Computed values

crystal; space group; functional; remark; result
AgMnIn2Te4; Fmm2, #42; r2SCAN+rVV10; -; total magnetic moment 4.70 μB/formula unit
AgPb2Cu2V3O12; I4_1/a, #88; r2SCAN+U; the magnetic order is undecided; net moment per formula unit 0.00 μB
LaSc(BH4)6; P-31c, #163; r2SCANh; -; magnetic moment per formula unit 0.00 μB
Y2TeSe; R3m; DFT (r2SCAN); -; net magnetic moment 0.00 μB per formula unit
Au2MnGa; I4/mmm, #139; DFT (r2SCAN); -; total magnetic moment per formula unit 0.00 μB
LiNpClF4; C2/m, #12; r2SCAN+U; -; total spin moment per formula unit 3.00 μB
Mg2CdSe3; Cc, #9; r2SCAN+rVV10; -; magnetic moment 0.00 μB/formula unit
Ba5Ta2V2O15; P-3m1, #164; PBE+U; -; magnetic moment 0.00 μB per formula unit
W3Pd; P4/nmm, #129; DFT (r2SCAN); -; net magnetic moment 0.00 μB/formula unit
SbAsS3; Pnma, #62; HSE06+D3; -; net moment 0.00 μB per formula unit
CrTiSi3C5; P3m1, #156; r2SCANh; another spin order may be lower; net moment 2.0 μB/formula unit
MnTe5; Cmmm, #65; hybrid DFT (HSE06); not the ground state; magnetic moment 4.21 μB/formula unit
Mn2Al; I4/mmm, #139; DFT (r2SCAN); -; net magnetic moment per formula unit 0.00 μB
Na2ThAs2; P-3m1; DFT (r2SCAN); -; total magnetic moment 0.00 μB per formula unit
K2GeF6; P-3m1, #164; DFT (r2SCAN); -; magnetic moment per formula unit 0.00 μB
rock-salt TmAs; Fm-3m, #225; DFT (PBEsol); other calculations of this phase find no net moment; total magnetic moment 1.61 μB/formula unit
Fe6SnSi; P4/mmm, #123; DFT (r2SCAN); -; total magnetic moment per formula unit 15.14 μB
cubic spinel Zn2GeO4; Fd-3m; DFT (r2SCAN); -; net moment 0.00 μB per formula unit
BiSc4Te3; P63/mmc; DFT (r2SCAN); -; total magnetic moment per formula unit 0.00 μB
MgMnGa2; P4/mmm; DFT (r2SCAN); the magnetic order is undecided; magnetic moment per formula unit 0.00 μB
SrFe2Se4; I422, #97; r2SCAN+rVV10; -; magnetic moment per formula unit 0.00 μB
MnCoFe3Ni3; I4mm, #107; DFT (PBEsol); another spin order may be lower; magnetic moment 12.40 μB per formula unit
Cs2FeSbSe4; C2/m; r2SCAN+rVV10; -; total magnetic moment 0.00 μB/formula unit
BiTiO3Cl; C2/m, #12; r2SCAN+rVV10; -; magnetic moment 0.00 μB per formula unit
YRhWO6; P21/c; r2SCAN+rVV10; -; magnetic moment 0.00 μB per formula unit
YNi2Ge3; I4/mmm, #139; DFT (r2SCAN); -; magnetic moment per formula unit 0.00 μB
CoCu8; I4/mmm; HSE12s; other calculations of this phase find no net moment; magnetic moment 1.95 μB/formula unit
CsSiAsTe; P6_3mc, #186; DFT (r2SCAN); -; total spin moment 0.00 μB per formula unit
CoNi3S4; P-43m; DFT (r2SCAN); -; net magnetic moment 1.45 μB per formula unit
YbLu3Co8; P-4m2; HISS; another spin order may be lower; net magnetic moment 10.61 μB/formula unit
C14 HfFe2; P63/mmc; DFT (PBEsol); -; net magnetic moment per formula unit 2.92 μB
V2S3Te; P3m1; rev-vdW-DF2; another spin order may be lower; magnetic moment 1.49 μB/formula unit